DFT results

* rhombohedral SnPbLa2O6 in #148: PBEsol lowest optical phonon at the zone centre (negative if imaginary) 78.09 cm⁻¹, mean electronic relative permittivity 5.239, mean lattice thermal conductivity at 300 K 2.151 W/(m K), lattice thermal conductivity across the c axis at 300 K 2.260 W/(m K), mean lattice thermal conductivity at 300 K with a single isotope of each element 2.151 W/(m K), long-wavelength refractive index (mean over directions) 2.289
* hexagonal ordered YAs0.5Sb0.5 in #187: r²SCAN formation energy -1.54 eV/atom
* trigonal PbGeSO6 in #149: HSE06 volume 11.9 Å³/atom
* tetragonal PrTeCl in #129: r²SCAN+rVV10 highest phonon frequency 270 cm-1, mean phonon frequency 132 cm-1, Debye temperature of the mean phonon frequency 253 K, widest phonon gap 0 cm-1, zero point energy 24.6 meV/atom, isochoric specific heat at 298 K 0.237 J/(g K)
* CaMgO2 in Pmmn: r²SCAN shifted to the HSE06 gap onset of direct absorption at 1 per μm 6.04 eV, calculated onset above band gap 0.09 eV, onset of direct absorption at 10 per μm 6.54 eV, direct absorption at 589 nm 0.00 per μm, efficiency of an ideal solar cell 0.5 μm thick by direct absorption 0.0 %
* tetragonal Sn3La6N2 in #139: r²SCAN states at Fermi level with spin-orbit coupling 0.15 per eV per atom
* glassy ZnWGaOx (Zn:W:Ga = 69:17:14): r²SCAN+rVV10 (remark: a learned potential made the glass) harmonic heat capacity (500 K) 0.497 J/(g K), harmonic heat capacity (600 K) 0.513 J/(g K)
* LiPrW2O8 in P-1: r²SCAN shifted to the HSE06 gap refractive index at long wavelengths 2.04, electronic permittivity 4.16, refractive index at 589 nm 2.09, birefringence at long wavelengths 0.073, birefringence at 589 nm 0.081, Abbe number 31